DFT results

When Ba2Zn3 (Cmcm) is calculated with r2SCAN, the ωp is 3.09 eV, the rms band velocity at the Fermi level is 3.76 ×10⁵ m/s, the product of resistivity and mean free path is 22.1 ×10⁻¹⁶ Ω m², the minimum unscreened plasma frequency is 2.36 eV, the Drude plasma energy (maximum over directions) is 3.47 eV and the best-axis ρλ is 18.1 ×10⁻¹⁶ Ω m².

We ran r²SCAN+rVV10 on Ag2CdSnSe4 (Pm) and found that its ωp is 0.35 eV, its rms band velocity at the Fermi level is 1.88 ×10⁵ m/s, its product of resistivity and mean free path is 830 ×10⁻¹⁶ Ω m², its minimum unscreened plasma frequency is 0.28 eV, its Drude plasma energy (maximum over directions) is 0.44 eV and its best-axis ρλ is 505 ×10⁻¹⁶ Ω m².

When CaZn2In (Fm-3m) is calculated with r2SCAN, the ωp is 6.83 eV, the rms band velocity at the Fermi level is 11.5 ×10⁵ m/s and the product of resistivity and mean free path is 12.2 ×10⁻¹⁶ Ω m².

We ran r2SCAN on Mg2Pt5Cu (I4/mmm) and found that its ωp is 5.85 eV, its rms band velocity at the Fermi level is 5.93 ×10⁵ m/s, its product of resistivity and mean free path is 9.25 ×10⁻¹⁶ Ω m², its minimum unscreened plasma frequency is 5.71 eV, its Drude plasma energy (maximum over directions) is 5.92 eV and its best-axis ρλ is 8.96 ×10⁻¹⁶ Ω m².

We ran r2SCAN on Sc8Co2Sn (C2/m) and found that its ωp is 1.44 eV, its rms band velocity at the Fermi level is 1.54 ×10⁵ m/s, its product of resistivity and mean free path is 39.9 ×10⁻¹⁶ Ω m², its minimum unscreened plasma frequency is 1.02 eV, its Drude plasma energy (maximum over directions) is 1.76 eV and its best-axis ρλ is 27.3 ×10⁻¹⁶ Ω m².

We ran r2SCAN on CaPd3Ge (P4mm) and found that its ωp is 4.42 eV, its rms band velocity at the Fermi level is 7.82 ×10⁵ m/s, its product of resistivity and mean free path is 20.8 ×10⁻¹⁶ Ω m², its minimum unscreened plasma frequency is 4.14 eV, its Drude plasma energy (maximum over directions) is 4.93 eV and its best-axis ρλ is 17.1 ×10⁻¹⁶ Ω m².

We ran r2SCAN on Tl3MnCr3Se8 (R-3m) and found that its ωp is 1.41 eV, its rms band velocity at the Fermi level is 3.66 ×10⁵ m/s, its product of resistivity and mean free path is 94.2 ×10⁻¹⁶ Ω m², its minimum unscreened plasma frequency is 1.39 eV, its Drude plasma energy (maximum over directions) is 1.45 eV and its best-axis ρλ is 93.7 ×10⁻¹⁶ Ω m².

When LuRh3B2 (P6/mmm) is calculated with r2SCAN, the ωp is 4.90 eV, the rms band velocity at the Fermi level is 5.82 ×10⁵ m/s, the product of resistivity and mean free path is 12.7 ×10⁻¹⁶ Ω m², the minimum unscreened plasma frequency is 2.85 eV, the Drude plasma energy (maximum over directions) is 7.46 eV and the best-axis ρλ is 5.83 ×10⁻¹⁶ Ω m².

When Ti2NbGa (P4/mmm) is calculated with r2SCAN, the ωp is 3.69 eV, the rms band velocity at the Fermi level is 2.82 ×10⁵ m/s, the product of resistivity and mean free path is 10.8 ×10⁻¹⁶ Ω m², the minimum unscreened plasma frequency is 3.24 eV, the Drude plasma energy (maximum over directions) is 4.46 eV and the best-axis ρλ is 7.99 ×10⁻¹⁶ Ω m².

We ran r2SCAN on Sc5Ir2Au2 (Cmce) and found that its ωp is 2.75 eV, its rms band velocity at the Fermi level is 2.96 ×10⁵ m/s, its product of resistivity and mean free path is 20.6 ×10⁻¹⁶ Ω m², its minimum unscreened plasma frequency is 1.88 eV, its Drude plasma energy (maximum over directions) is 3.29 eV and its best-axis ρλ is 15.3 ×10⁻¹⁶ Ω m².

We ran r2SCAN on Ba2ZnGa3Al4 (P-4m2) and found that its ωp is 3.62 eV, its rms band velocity at the Fermi level is 6.78 ×10⁵ m/s, its product of resistivity and mean free path is 28.1 ×10⁻¹⁶ Ω m², its minimum unscreened plasma frequency is 1.74 eV, its Drude plasma energy (maximum over directions) is 4.26 eV and its best-axis ρλ is 21.3 ×10⁻¹⁶ Ω m².

When Nb3V4Sn2 (P-3m1) is calculated with r2SCAN, the ωp is 1.50 eV, the rms band velocity at the Fermi level is 1.85 ×10⁵ m/s, the product of resistivity and mean free path is 42.6 ×10⁻¹⁶ Ω m², the minimum unscreened plasma frequency is 1.28 eV, the Drude plasma energy (maximum over directions) is 1.60 eV and the best-axis ρλ is 38.9 ×10⁻¹⁶ Ω m².

We ran r2SCAN on DyS2 (P4/nmm) and found that its ωp is 5.47 eV, its rms band velocity at the Fermi level is 12.9 ×10⁵ m/s, its product of resistivity and mean free path is 21.3 ×10⁻¹⁶ Ω m², its minimum unscreened plasma frequency is 0.28 eV, its Drude plasma energy (maximum over directions) is 6.69 eV and its best-axis ρλ is 14.2 ×10⁻¹⁶ Ω m².

When MgGa2P2 (P63/mmc) is calculated with r2SCAN, the ωp is 1.54 eV, the rms band velocity at the Fermi level is 5.78 ×10⁵ m/s, the product of resistivity and mean free path is 122 ×10⁻¹⁶ Ω m², the minimum unscreened plasma frequency is 1.31 eV, the Drude plasma energy (maximum over directions) is 1.92 eV and the best-axis ρλ is 81.5 ×10⁻¹⁶ Ω m².

We ran r2SCAN on MnPd3Ga2 (P4/mmm) and found that its ωp is 4.95 eV, its rms band velocity at the Fermi level is 6.04 ×10⁵ m/s, its product of resistivity and mean free path is 13.3 ×10⁻¹⁶ Ω m², its minimum unscreened plasma frequency is 3.41 eV, its Drude plasma energy (maximum over directions) is 5.56 eV and its best-axis ρλ is 10.5 ×10⁻¹⁶ Ω m².

We ran r2SCAN on CeRu3Si2 (P6/mmm) and found that its ωp is 3.40 eV, its rms band velocity at the Fermi level is 2.75 ×10⁵ m/s, its product of resistivity and mean free path is 16.0 ×10⁻¹⁶ Ω m², its minimum unscreened plasma frequency is 1.84 eV, its Drude plasma energy (maximum over directions) is 5.29 eV and its best-axis ρλ is 7.64 ×10⁻¹⁶ Ω m².

When CaIrZn (C2/m) is calculated with r2SCAN, the ωp is 2.52 eV, the rms band velocity at the Fermi level is 5.01 ×10⁵ m/s, the product of resistivity and mean free path is 41.6 ×10⁻¹⁶ Ω m², the minimum unscreened plasma frequency is 1.90 eV, the Drude plasma energy (maximum over directions) is 3.10 eV and the best-axis ρλ is 28.2 ×10⁻¹⁶ Ω m².

When Y5RuRh4 (P4/mmm) is calculated with r2SCAN, the ωp is 4.17 eV, the rms band velocity at the Fermi level is 6.01 ×10⁵ m/s, the product of resistivity and mean free path is 18.6 ×10⁻¹⁶ Ω m², the minimum unscreened plasma frequency is 3.97 eV, the Drude plasma energy (maximum over directions) is 4.55 eV and the best-axis ρλ is 18.4 ×10⁻¹⁶ Ω m².

When AgBiNiTe3 (Pnma) is calculated with r²SCAN+rVV10, the ωp is 1.66 eV, the rms band velocity at the Fermi level is 3.58 ×10⁵ m/s, the product of resistivity and mean free path is 73.2 ×10⁻¹⁶ Ω m², the minimum unscreened plasma frequency is 1.24 eV, the Drude plasma energy (maximum over directions) is 2.04 eV and the best-axis ρλ is 50.5 ×10⁻¹⁶ Ω m².

We ran r2SCAN on Nb6PtGe (Pm-3) and found that its ωp is 3.08 eV, its rms band velocity at the Fermi level is 2.27 ×10⁵ m/s, its product of resistivity and mean free path is 13.4 ×10⁻¹⁶ Ω m² and its transport spin polarisation is -22 %.

We ran r2SCAN on La4Re6O19 (I23) and found that its ωp is 0.66 eV, its rms band velocity at the Fermi level is 1.71 ×10⁵ m/s and its product of resistivity and mean free path is 200 ×10⁻¹⁶ Ω m².

When CuBi2 (C2/m) is calculated with r²SCAN+rVV10, the ωp is 5.47 eV, the rms band velocity at the Fermi level is 8.62 ×10⁵ m/s, the product of resistivity and mean free path is 14.9 ×10⁻¹⁶ Ω m², the minimum unscreened plasma frequency is 4.57 eV, the Drude plasma energy (maximum over directions) is 5.93 eV and the best-axis ρλ is 12.9 ×10⁻¹⁶ Ω m².

When Ta2Nb5Mo4 (C2/m) is calculated with r2SCAN, the ωp is 6.49 eV, the rms band velocity at the Fermi level is 5.84 ×10⁵ m/s, the product of resistivity and mean free path is 7.40 ×10⁻¹⁶ Ω m², the minimum unscreened plasma frequency is 5.61 eV, the Drude plasma energy (maximum over directions) is 7.37 eV and the best-axis ρλ is 5.82 ×10⁻¹⁶ Ω m².

We ran r2SCAN on Y2RhIr4Ge3 (P-4m2) and found that its ωp is 2.65 eV, its rms band velocity at the Fermi level is 3.22 ×10⁵ m/s, its product of resistivity and mean free path is 25.8 ×10⁻¹⁶ Ω m², its minimum unscreened plasma frequency is 1.77 eV, its Drude plasma energy (maximum over directions) is 2.99 eV and its best-axis ρλ is 20.9 ×10⁻¹⁶ Ω m².